Computed values

compound; symmetry; case; theory; remark; calculated band gap [eV]
(101)-oriented Ti₄CrGe₃ surface; I4/mcm; thickness t = 6.6 Å; r2SCAN; doubtful; 0.00